{"formula": "La3CuZn3", "sg": "Imm2", "xc": "r2SCAN", "net spin moment [Bohr magnetons per atom]": 0.00}
{"formula": "Ni5Rh5Ir2", "sg": "C2/m", "xc": "r2SCAN", "net spin moment [Bohr magnetons per atom]": 0.48}
{"formula": "barium diselenide (BaSe2)", "sg": "#140", "xc": "r2SCAN+rVV10", "net spin moment [Bohr magnetons per atom]": 0.00}
{"formula": "Zr2Fe12P7", "sg": "#174", "xc": "r2SCAN", "net spin moment [Bohr magnetons per atom]": 0.00}
{"formula": "Ta2Bi2O", "sg": "#65", "xc": "r2SCAN+rVV10", "net spin moment [Bohr magnetons per atom]": 0.00}
{"formula": "Ga2IrO5", "sg": "P-1", "xc": "r2SCAN", "net spin moment [Bohr magnetons per atom]": 0.00}
{"formula": "LaMg2Bi2", "sg": "P-3m1", "xc": "PBEsol", "net spin moment [Bohr magnetons per atom]": 0.00}
{"formula": "RuPtCoAl3", "sg": "P4mm", "case": "+3% biaxial strain in the (001) plane", "xc": "WC", "net spin moment [Bohr magnetons per atom]": 0.05}
{"formula": "TbCoC2", "sg": "#38", "xc": "r2SCAN", "remark": "4f moments left out", "net spin moment [Bohr magnetons per atom]": 0.00}
{"formula": "La2FeGaC", "sg": "#123", "xc": "vdW-DF2", "net spin moment [Bohr magnetons per atom]": 0.13}
{"formula": "Fe2Co3", "case": "film with its surfaces parallel to the (0001) planes, about 10 Å thick ({111} on the underlying cubic axes), with Ni for the outermost Fe", "xc": "BEEF-vdW", "net spin moment [Bohr magnetons per atom]": 1.29}
{"formula": "Li2ZnSnSe4", "sg": "#82", "xc": "r2SCAN+rVV10", "net spin moment [Bohr magnetons per atom]": 0.00}
{"formula": "V2Pd4Cu3", "sg": "C2/m", "xc": "r2SCAN", "net spin moment [Bohr magnetons per atom]": 0.00}
{"formula": "Sr2CuPdO4", "sg": "#123", "xc": "r2SCAN", "net spin moment [Bohr magnetons per atom]": 0.00}
{"formula": "Mn3InI8", "sg": "#166", "xc": "r2SCAN+U+rVV10", "net spin moment [Bohr magnetons per atom]": 1.22}
{"formula": "(100) GdScGe surface", "sg": "#139", "case": "4.2 Å film", "xc": "r2SCAN", "net spin moment [Bohr magnetons per atom]": 2.67}